DFT results

Crystal & Symmetry & Theory & Remark & Result \\
\hline
Co4Ge5 & P21/m & DFT (r2SCAN) & - & conventional cell volume (18 atoms) 240.8 Å³ \\
rhombohedral ScCr(BO3)2 & R-3 & r2SCAN+U & - & conventional cell volume (hexagonal axes) 280.2 Å³; number of atoms in the cell 30 \\
K2NaSbO4 & I-4 & B1WC & - & conventional cell volume 293.0 Å³; number of formula units Z 2 \\
NaZn13 & Fm-3c & DFT (PBEsol) & - & conventional cell volume (Z = 8) 1745 Å³ \\
hexagonal WS3 (tungsten(VI) sulfide) & P6/mmm & DFT (PBEsol) & - & conventional cell volume (12 atoms) 327.3 Å³ \\
monoclinic SrCaBi4O8 (strontium calcium bismuth oxide) & Cm & rVV10 & - & conventional cell volume 503.0 Å³; number of formula units Z 2 \\
rhombohedral AgTaF6 (silver hexafluorotantalate) & R-3 & r2SCAN+rVV10 & - & conventional cell volume (hexagonal axes) 363.8 Å³; number of formula units Z 3 \\
trigonal Sc5FeSe6 (scandium iron selenide) & P-31m & PET-OMat-S (machine-learned potential) & not the ground state & conventional cell volume (Z = 1) 245.8 Å³; volume per atom 20.48 Å³ \\
tetragonal CaCoGe (calcium cobalt germanide) & P4/nmm & DFT (r2SCAN) & - & conventional cell volume (6 atoms) 114.5 Å³; volume per atom 19.09 Å³ \\
tetragonal Mo-Ru-Au compound MoRuAu & I4mm & PET-OMAD-S (machine-learned potential) & - & conventional cell volume (6 atoms) 92.10 Å³; volume per atom 15.35 Å³ \\
orthorhombic Ag2H2F5 & Immm & DFT (PBEsol) & - & conventional cell volume 234.9 Å³; number of formula units Z 2 \\
ZrNbC & P-3m1 & SevenNet-l3i5 (machine-learned potential) & - & conventional cell volume 193.2 Å³; number of atoms in the cell 12 \\
hexagonal close-packed zinc metal & - & vdW-DF3-opt2 & - & conventional cell volume 30.08 Å³; number of atoms in the cell 2 \\
rhombohedral Ca-Co-Cu compound CaCoCu2 & R3m & HISS & - & conventional cell volume (hexagonal axes, Z = 3) 234.9 Å³ \\
monoclinic CaYAgSe3 (calcium yttrium silver selenide) & C2/m & DFT (r2SCAN) & - & conventional cell volume (24 atoms) 598.3 Å³; volume per atom 24.93 Å³ \\
triclinic K2NaCdI6 (potassium sodium cadmium iodide) & P1 & r2SCAN+rVV10 & - & conventional cell volume (10 atoms) 395.1 Å³ \\